PtAlTeO6 (space group P4_2nm, no. 102)
functional: r²SCAN
cell volume V (Z = 2): 196.0 Å³

intermetallic Rh6NiPt (space group Cmmm, no. 65)
functional: MACE-MPA-0 (machine-learned potential)
unit-cell volume (Z = 2): 224.3 Å³

CdGeCl6 (space group R-3, no. 148)
functional: PBEsol
unit cell volume (hexagonal axes, Z = 3): 542.8 Å³

intermetallic BaIrNiGa (space group R3m, no. 160)
functional: GAM
unit cell volume (hexagonal axes, Z = 3): 281.6 Å³

lutetium aluminum oxide (LuAlO3) (space group P6_3/mmc, no. 194)
functional: PET-OMat-S (machine-learned potential)
conventional cell volume (Z = 2): 114.0 Å³
volume per atom: 11.40 Å³

TaPt3 (space group P21/m)
functional: PET-MAD (a learned potential that was trained on r²SCAN), at its own relaxed structure and not DFT's
unit cell volume (16 atoms): 250.1 Å³
volume per atom: 15.63 Å³

tantalum vanadium boride (TaVB2) (space group Amm2, no. 38)
functional: PBE
volume of the conventional unit cell: 82.32 Å³
number of atoms in the cell: 8
volume per atom: 10.29 Å³

CSi2O6 (space group C222, no. 21)
functional: PBEsol
unit-cell volume (18 atoms): 208.8 Å³

Ba2LaNbO6 (space group Fm-3m)
functional: r²SCAN
unit cell volume: 656.6 Å³
number of formula units Z: 4

ordered Mg0.25Zn0.75S (space group P-43m, no. 215)
functional: HISS+SOC
cell volume V (8 atoms): 162.3 Å³

scandium indium aluminum oxide (Sc2InAlO6) (space group P-6m2, no. 187)
functional: PBEsol
cell volume V: 116.7 Å³
number of formula units Z: 1

Ge3Si (space group R3m, no. 160)
functional: PBEsol
volume of the conventional unit cell (hexagonal axes): 267.4 Å³
number of formula units Z: 3